Simulation summary

compound; space group; case; functional; result
Fe6ZnGe; P4/mmm, no. 123; -; DFT-PBEsol; "density of states within about 0.4 eV of the Fermi energy 0.665 states/eV per atom; spin polarization ratio near the Fermi energy -22.61 %; largest local spin magnetic moment μ_spin 2.455 Bohr magnetons"
MgPdGa; P21/c; -; DFT-r2SCAN; density of states within about 0.4 eV of the Fermi energy 0.267 states/eV per atom
Ti3CrCN3; R3m; neutral N-on-C antisite, 32-atom cell; DFT-r2SCAN; "density of states within about 0.4 eV of the Fermi energy 0.307 states/eV per atom; spin polarization ratio near the Fermi energy -19.09 %; cell spin magnetic moment 9.119 Bohr magnetons; largest local spin magnetic moment μ_spin 2.540 Bohr magnetons"
La2Ru3Co; R-3m, no. 166; substitutional Ba impurity at the La site, 1 out of 8; DFT-r2SCAN; "density of states within about 0.4 eV of the Fermi energy 0.967 states/eV per atom; spin polarization ratio near the Fermi energy -21.45 %; cell spin magnetic moment 4.913 Bohr magnetons; largest local spin magnetic moment μ_spin 1.735 Bohr magnetons"
Ni2AgPb; I4/mmm; -; vdW-DF2; density of states within about 0.4 eV of the Fermi energy 0.631 states/eV per atom
RuWMoO8; Cm, no. 8; -; DFT-r2SCAN; density of states within about 0.4 eV of the Fermi energy 0.215 states/eV per atom
Ti5Al2C2N; R-3m, no. 166; neutral interstitial O atom, 40-atom simulation cell; DFT-HSE06; density of states within about 0.4 eV of the Fermi energy 0.292 states/eV per atom
Ti3WAl2C2; P3m1, no. 156; neutral W-on-Al antisite (next to 6 Al and 6 Ti), 32-atom simulation cell; DFT-PBEsol; density of states within about 0.4 eV of the Fermi energy 0.490 states/eV per atom